Calculated properties

HSE06 gives ordered Mg$_{0.4}$Hg$_{0.6}$S$_{0.8}$Se$_{0.2}$ in No. 160 a unit-cell volume (hexagonal axes, 30 atoms) of 758.9 Å³.
PBEsol gives ZrGe$_{2}$O$_{6}$ in No. 8 a unit-cell volume (18 atoms) of 197.1 Å³.
BEEF-vdW gives In$_{3}$AlAs$_{2}$Sb$_{2}$ in No. 115 a unit-cell volume of 253.9 Å³, a number of formula units Z of 1 and a volume per atom of 31.73 Å³.
MACE-MPA-0 (machine-learned potential) predicts that lithium zinc orthogermanate (Li$_{2}$ZnGeO$_{4}$) in No. 31 has a unit-cell volume of 181.5 Å³, a number of atoms in the cell of 16 and a volume per atom of 11.34 Å³.
HISS predicts that ScIn3 in Fm-3m has a unit-cell volume of 390.3 Å³ and a number of formula units Z of 4.
r2SCAN+D3(BJ)-ATM gives Pt$_{4}$CuAgGa$_{2}$ in No. 65 a unit-cell volume (Z = 2) of 232.8 Å³ and a volume per atom of 14.55 Å³.
r2SCAN+rVV10 predicts that C$_{8}$H$_{6}$CuN$_{3}$ in No. 14 has a unit-cell volume (72 atoms) of 678.2 Å³.
PET-OMat-S (machine-learned potential) gives V$_{2}$CoNiSi$_{2}$ in No. 166 (remark: doubtful: it relaxed to a cell whose proportions differ from the given one's by over 8%) a unit-cell volume (hexagonal axes) of 247.1 Å³, a number of atoms in the cell of 18 and a volume per atom of 13.73 Å³.